According to r2SCAN+rVV10, a-Zn23.2Sn12.6Ga6.3O57.9 (remark: a learned potential made the glass) has a harmonic vibrational heat capacity per unit mass at 100 K of 0.199 J g⁻¹ K⁻¹, a harmonic vibrational heat capacity per unit mass at 150 K of 0.288 J g⁻¹ K⁻¹, a harmonic vibrational heat capacity per unit mass at 200 K of 0.356 J g⁻¹ K⁻¹, a harmonic vibrational heat capacity per unit mass at 250 K of 0.406 J g⁻¹ K⁻¹, a harmonic vibrational heat capacity per unit mass at 300 K of 0.443 J g⁻¹ K⁻¹ and a harmonic vibrational heat capacity per unit mass at 400 K of 0.488 J g⁻¹ K⁻¹.
At the DFT (r2SCAN) level, CoNiB amorphous alloy (atomic ratio Co:Ni:B = 57:27:16) (remark: a learned potential made the glass; some cells are partly ordered) shows a harmonic vibrational heat capacity per unit mass at 100 K of 0.230 J g⁻¹ K⁻¹, a harmonic vibrational heat capacity per unit mass at 150 K of 0.321 J g⁻¹ K⁻¹, a harmonic vibrational heat capacity per unit mass at 200 K of 0.374 J g⁻¹ K⁻¹, a harmonic vibrational heat capacity per unit mass at 250 K of 0.407 J g⁻¹ K⁻¹, a harmonic vibrational heat capacity per unit mass at 300 K of 0.427 J g⁻¹ K⁻¹ and a harmonic vibrational heat capacity per unit mass at 400 K of 0.451 J g⁻¹ K⁻¹.
At the r2SCAN+rVV10 level, amorphous Sb28Se52Te20 (remark: a learned potential made the glass) shows a harmonic vibrational heat capacity per unit mass at 100 K of 0.196 J g⁻¹ K⁻¹, a harmonic vibrational heat capacity per unit mass at 150 K of 0.221 J g⁻¹ K⁻¹, a harmonic vibrational heat capacity per unit mass at 200 K of 0.232 J g⁻¹ K⁻¹, a harmonic vibrational heat capacity per unit mass at 250 K of 0.237 J g⁻¹ K⁻¹, a harmonic vibrational heat capacity per unit mass at 300 K of 0.240 J g⁻¹ K⁻¹ and a harmonic vibrational heat capacity per unit mass at 400 K of 0.243 J g⁻¹ K⁻¹.
At the r2SCAN+rVV10 level, a-Ta22.5Ti4.7Nb2O70.8 (remark: a learned potential made the glass) shows a harmonic vibrational heat capacity per unit mass at 100 K of 0.138 J g⁻¹ K⁻¹, a harmonic vibrational heat capacity per unit mass at 150 K of 0.206 J g⁻¹ K⁻¹, a harmonic vibrational heat capacity per unit mass at 200 K of 0.258 J g⁻¹ K⁻¹, a harmonic vibrational heat capacity per unit mass at 250 K of 0.297 J g⁻¹ K⁻¹, a harmonic vibrational heat capacity per unit mass at 300 K of 0.327 J g⁻¹ K⁻¹ and a harmonic vibrational heat capacity per unit mass at 400 K of 0.367 J g⁻¹ K⁻¹.
At the r2SCAN+rVV10 level, amorphous Zn42Ge25In17Al16 oxide (remark: a learned potential made the glass) shows a harmonic vibrational heat capacity per unit mass at 500 K of 0.579 J g⁻¹ K⁻¹ and a harmonic vibrational heat capacity per unit mass at 600 K of 0.599 J g⁻¹ K⁻¹.
At the r2SCAN+rVV10 level, amorphous C61H26Si13 at 2.072 g/cm³ (remark: a learned potential made the glass) shows a harmonic vibrational heat capacity per unit mass at 100 K of 0.208 J g⁻¹ K⁻¹, a harmonic vibrational heat capacity per unit mass at 150 K of 0.379 J g⁻¹ K⁻¹, a harmonic vibrational heat capacity per unit mass at 200 K of 0.549 J g⁻¹ K⁻¹, a harmonic vibrational heat capacity per unit mass at 250 K of 0.713 J g⁻¹ K⁻¹, a harmonic vibrational heat capacity per unit mass at 300 K of 0.866 J g⁻¹ K⁻¹ and a harmonic vibrational heat capacity per unit mass at 400 K of 1.13 J g⁻¹ K⁻¹.
According to r2SCAN+rVV10, a-Sn20.8In8.6Ga6.5O64.2 (remark: a learned potential made the glass) has a harmonic vibrational heat capacity per unit mass at 100 K of 0.163 J g⁻¹ K⁻¹, a harmonic vibrational heat capacity per unit mass at 150 K of 0.242 J g⁻¹ K⁻¹, a harmonic vibrational heat capacity per unit mass at 200 K of 0.304 J g⁻¹ K⁻¹, a harmonic vibrational heat capacity per unit mass at 250 K of 0.350 J g⁻¹ K⁻¹, a harmonic vibrational heat capacity per unit mass at 300 K of 0.384 J g⁻¹ K⁻¹ and a harmonic vibrational heat capacity per unit mass at 400 K of 0.428 J g⁻¹ K⁻¹.
According to r2SCAN+rVV10, a-Al32.9La9.8O43.5N13.7 (remark: a learned potential made the glass) has a harmonic vibrational heat capacity per unit mass at 500 K of 0.677 J g⁻¹ K⁻¹ and a harmonic vibrational heat capacity per unit mass at 600 K of 0.709 J g⁻¹ K⁻¹.
At the r2SCAN+rVV10 level, amorphous Ge47As16Se37 (remark: a learned potential made the glass) shows a harmonic vibrational heat capacity per unit mass at 500 K of 0.324 J g⁻¹ K⁻¹ and a harmonic vibrational heat capacity per unit mass at 600 K of 0.326 J g⁻¹ K⁻¹.
According to r2SCAN+rVV10, a-SiBOH (atomic ratio Si:B:O:H = 22:56:8:14, mass density 1.694 g cm⁻³) (remark: a learned potential made the glass) has a harmonic vibrational heat capacity per unit mass at 500 K of 1.37 J g⁻¹ K⁻¹ and a harmonic vibrational heat capacity per unit mass at 600 K of 1.47 J g⁻¹ K⁻¹.
At the r2SCAN+rVV10 level, a-WO3 (remark: a learned potential made the glass; the cells have voids) shows a harmonic vibrational heat capacity per unit mass at 500 K of 0.370 J g⁻¹ K⁻¹ and a harmonic vibrational heat capacity per unit mass at 600 K of 0.386 J g⁻¹ K⁻¹.
At the r2SCAN+rVV10 level, a-GeSbTeS (atomic ratio Ge:Sb:Te:S = 20:7:23:50) (remark: a learned potential made the glass) shows a harmonic vibrational heat capacity per unit mass at 100 K of 0.218 J g⁻¹ K⁻¹, a harmonic vibrational heat capacity per unit mass at 150 K of 0.271 J g⁻¹ K⁻¹, a harmonic vibrational heat capacity per unit mass at 200 K of 0.302 J g⁻¹ K⁻¹, a harmonic vibrational heat capacity per unit mass at 250 K of 0.321 J g⁻¹ K⁻¹, a harmonic vibrational heat capacity per unit mass at 300 K of 0.332 J g⁻¹ K⁻¹ and a harmonic vibrational heat capacity per unit mass at 400 K of 0.345 J g⁻¹ K⁻¹.
According to r2SCAN+rVV10, amorphous Ba34Zr8Te58 oxide (remark: a learned potential made the glass) has a harmonic vibrational heat capacity per unit mass at 500 K of 0.392 J g⁻¹ K⁻¹ and a harmonic vibrational heat capacity per unit mass at 600 K of 0.402 J g⁻¹ K⁻¹.
At the r2SCAN+rVV10 level, a-Zr26.3Ti7O66.7 (remark: a learned potential made the glass) shows a harmonic vibrational heat capacity per unit mass at 100 K of 0.182 J g⁻¹ K⁻¹, a harmonic vibrational heat capacity per unit mass at 150 K of 0.293 J g⁻¹ K⁻¹, a harmonic vibrational heat capacity per unit mass at 200 K of 0.381 J g⁻¹ K⁻¹, a harmonic vibrational heat capacity per unit mass at 250 K of 0.445 J g⁻¹ K⁻¹, a harmonic vibrational heat capacity per unit mass at 300 K of 0.492 J g⁻¹ K⁻¹ and a harmonic vibrational heat capacity per unit mass at 400 K of 0.551 J g⁻¹ K⁻¹.
At the r2SCAN+rVV10 level, a-GeAsTeSe (atomic ratio Ge:As:Te:Se = 15:20:20:45) (remark: a learned potential made the glass) shows a harmonic vibrational heat capacity per unit mass at 500 K of 0.282 J g⁻¹ K⁻¹ and a harmonic vibrational heat capacity per unit mass at 600 K of 0.283 J g⁻¹ K⁻¹.
At the DFT (r2SCAN) level, FeCoP amorphous alloy (atomic ratio Fe:Co:P = 83:5:12) (remark: a learned potential made the glass) shows a harmonic vibrational heat capacity per unit mass at 100 K of 0.246 J g⁻¹ K⁻¹, a harmonic vibrational heat capacity per unit mass at 150 K of 0.337 J g⁻¹ K⁻¹, a harmonic vibrational heat capacity per unit mass at 200 K of 0.385 J g⁻¹ K⁻¹, a harmonic vibrational heat capacity per unit mass at 250 K of 0.413 J g⁻¹ K⁻¹, a harmonic vibrational heat capacity per unit mass at 300 K of 0.429 J g⁻¹ K⁻¹ and a harmonic vibrational heat capacity per unit mass at 400 K of 0.447 J g⁻¹ K⁻¹.
According to r2SCAN+rVV10, a-Si30.3Zr6.1Al1.9O33.3N28.3 (remark: a learned potential made the glass) has a harmonic vibrational heat capacity per unit mass at 100 K of 0.193 J g⁻¹ K⁻¹, a harmonic vibrational heat capacity per unit mass at 150 K of 0.326 J g⁻¹ K⁻¹, a harmonic vibrational heat capacity per unit mass at 200 K of 0.443 J g⁻¹ K⁻¹, a harmonic vibrational heat capacity per unit mass at 250 K of 0.543 J g⁻¹ K⁻¹, a harmonic vibrational heat capacity per unit mass at 300 K of 0.626 J g⁻¹ K⁻¹ and a harmonic vibrational heat capacity per unit mass at 400 K of 0.748 J g⁻¹ K⁻¹.
At the r2SCAN+rVV10 level, a-Sn21.1Mg8.6Zn6W1.9O62.4 (remark: a learned potential made the glass) shows a harmonic vibrational heat capacity per unit mass at 500 K of 0.501 J g⁻¹ K⁻¹ and a harmonic vibrational heat capacity per unit mass at 600 K of 0.517 J g⁻¹ K⁻¹.
According to r2SCAN+rVV10, a-Si30.8B11.4O15.6N42.2 (remark: a learned potential made the glass) has a harmonic vibrational heat capacity per unit mass at 500 K of 1.02 J g⁻¹ K⁻¹ and a harmonic vibrational heat capacity per unit mass at 600 K of 1.10 J g⁻¹ K⁻¹.
According to DFT (r2SCAN), amorphous Co66B34 (remark: a learned potential made the glass) has a harmonic vibrational heat capacity per unit mass at 500 K of 0.539 J g⁻¹ K⁻¹ and a harmonic vibrational heat capacity per unit mass at 600 K of 0.552 J g⁻¹ K⁻¹.
According to r2SCAN+rVV10, a-GeS (atomic ratio Ge:S = 47:53) (remark: a learned potential made the glass) has a harmonic vibrational heat capacity per unit mass at 500 K of 0.471 J g⁻¹ K⁻¹ and a harmonic vibrational heat capacity per unit mass at 600 K of 0.476 J g⁻¹ K⁻¹.
At the r2SCAN+rVV10 level, a-SnSbTe (atomic ratio Sn:Sb:Te = 9:23:68) (remark: a learned potential made the glass) shows a harmonic vibrational heat capacity per unit mass at 500 K of 0.197 J g⁻¹ K⁻¹ and a harmonic vibrational heat capacity per unit mass at 600 K of 0.198 J g⁻¹ K⁻¹.
At the r2SCAN+rVV10 level, a-Ta19.1Al13.3O67.6 (remark: a learned potential made the glass) shows a harmonic vibrational heat capacity per unit mass at 100 K of 0.140 J g⁻¹ K⁻¹, a harmonic vibrational heat capacity per unit mass at 150 K of 0.214 J g⁻¹ K⁻¹, a harmonic vibrational heat capacity per unit mass at 200 K of 0.274 J g⁻¹ K⁻¹, a harmonic vibrational heat capacity per unit mass at 250 K of 0.321 J g⁻¹ K⁻¹, a harmonic vibrational heat capacity per unit mass at 300 K of 0.358 J g⁻¹ K⁻¹ and a harmonic vibrational heat capacity per unit mass at 400 K of 0.408 J g⁻¹ K⁻¹.
According to r2SCAN+rVV10, a-SbSe (atomic ratio Sb:Se = 45:55) (remark: a learned potential made the glass) has a harmonic vibrational heat capacity per unit mass at 100 K of 0.197 J g⁻¹ K⁻¹, a harmonic vibrational heat capacity per unit mass at 150 K of 0.225 J g⁻¹ K⁻¹, a harmonic vibrational heat capacity per unit mass at 200 K of 0.236 J g⁻¹ K⁻¹, a harmonic vibrational heat capacity per unit mass at 250 K of 0.242 J g⁻¹ K⁻¹, a harmonic vibrational heat capacity per unit mass at 300 K of 0.246 J g⁻¹ K⁻¹ and a harmonic vibrational heat capacity per unit mass at 400 K of 0.249 J g⁻¹ K⁻¹.